Calculated properties

Q: What does r2SCAN give for zinc on the indium site neighboring titanium on the indium site in c-indium oxide (remark: the host may rearrange around Ti_In–Zn_In(+2))?
A: The (+1/+2) thermodynamic transition level above the valence band edge is -0.38 eV.

Q: What does DD-RSH-CAM give for an interstitial ruthenium atom in cubic scandium oxide (remark: further charges may be stable)?
A: The (0/+1) thermodynamic transition level above the valence band edge is 5.74 eV and the (0/+1) thermodynamic transition level below the conduction band edge is 1.55 eV.

Q: What does r2SCAN+rVV10 with HSE06 band edges give for a tellurium-site vacancy in BaTeS3 in No. 62?
A: The (-4/-2) thermodynamic transition level above the valence band edge is 2.12 eV and the (-4/-2) thermodynamic transition level below the conduction band edge is 0.56 eV.

Q: What does HSE06 give for tin on the bismuth site in AgBi2InS5 in No. 36 (Wyckoff site 4a, x = 0, y = 0.35, z = 0.28)?
A: The (-1/+1) thermodynamic transition level above the valence band edge is 0.18 eV and the (-1/+1) thermodynamic transition level below the conduction band edge is 1.68 eV.

Task: estimate the HSE06 result for lithium on the zinc site in HgZn3Te4 in No. 31 (on the 4b lattice site at 0.25, 0.34, 0.49).
Answer: (-1/0) thermodynamic transition level above the valence band edge 0.05 eV and (-1/0) thermodynamic transition level below the conduction band edge 1.59 eV

Task: estimate the DD-RSH-CAM result for N vacancy in Ca4MgSi2N6 in Fddd (site 16f at 0.12 0.49 0.12).
Answer: (-1/0) thermodynamic transition level above the valence band edge 3.85 eV and (-1/0) thermodynamic transition level below the conduction band edge 0.39 eV

Task: estimate the HSE06 result for sulfur on the oxygen site in orthorhombic tungsten trioxide in No. 60 (8d site (0.22, 0.49, 0.01)) (remark: further charges may be stable).
Answer: (0/+4) thermodynamic transition level above the valence band edge 2.55 eV and (0/+4) thermodynamic transition level below the conduction band edge 0.32 eV

Q: What does r2SCAN+rVV10 with HSE06 band edges give for chlorine on the sulfur site in Sb2S3 (antimony trisulfide) in No. 2 (2i position, fractional coordinates 0.06, 0.09, 0.38) (remark: further charges may be stable)?
A: The (-1/+1) thermodynamic transition level above the valence band edge is 1.53 eV and the (-1/+1) thermodynamic transition level below the conduction band edge is 0.91 eV.